First-principles data

formula	space group	system	functional	remark	result
tetragonal IrLaGeSi2	I4mm	-	DFT (r2SCAN)	-	unscreened free-electron (Drude) plasma energy 3.65 eV; energy of the lowest plasmon mode 16.28 eV; αs (opaque sample) 46 %; luminous transmittance T_lum for a 10 nm thin film 24 %; bandwidth of hyperbolic dispersion 0.00 eV; interband ε2 averaged over 800–2500 nm 28
cubic AgNa6Cl8	Fm-3m	-	DFT (r2SCAN)	-	Na-site Vzz 0.17 ×10²¹ V/m²; ηQ(Na) 0.44; magnitude of the Na quadrupole coupling constant 0.420 MHz; highest ν_NQR(Na) 0.216 MHz; Ag-site Vzz 0.00 ×10²¹ V/m²
hexagonal CoRbO2	P6_3/mmc	-	LDA (VWN)	doubtful	electron effective mass m* 1.49 m_0
monoclinic PtCuAgO4	C2/m	at T = 600 K	DFT (r2SCAN)	-	median group speed of heat-carrying modes in the direction of poorest heat conduction 1.4 km/s; median phonon lifetime (heat-carrying modes, minimum-κ direction) 4.3 ps
Li2O	Pnma	-0.8% uniaxial strain along [100]	hybrid DFT (HSE06)	-	maximum first-shell O–neighbour separation r_max 2.053 Å; ⟨ε⊥⟩ 0.138 %
MnCo4Al5	P4/mmm	-	optPBE-vdW	-	total magnetic moment per atom 0.2 μB/atom
Fe3Ir2	C2/m	-	DFT (r2SCAN)	-	modulus of rigidity 106 GPa; Young's modulus 274 GPa; Poisson coefficient 0.30; volumetric mass density 14.1 g/cm3; incompressibility K 223 GPa; elastic anisotropy (universal index) 1.2
monoclinic Ni8Ge2Si	C2/m	-	DFT (r2SCAN)	-	optical absorption per unit volume of a small spherical particle in water between 400 and 700 nm 22 μm²/μm³; optical absorption per unit volume of a small spherical particle in water between 700 and 1350 nm 5.2 μm²/μm³
K2Ag2BaCl6	C2/m	-	r2SCAN+rVV10	-	electron effective mass m* 0.52 m_0
KTP-type TlTiO5As	-	-	hybrid DFT (HSE06)	-	computed smallest direct gap 4.37 eV; volumetric mass density 5.65 g/cm3; formation energy with respect to competing phases -39 meV/atom
tetragonal PdCo4Sc5	P4/mmm	-	DFT (r2SCAN)	-	volume magnetization μ0M 0.093 T; spin polarisation at the Fermi level 30 %
tetragonal Cd2AgTlF4Cl2	I4mm	P = 1 GPa	DFT (r2SCAN)	-	lowest zone-center optical phonon frequency (negative if imaginary) -75.37 1/cm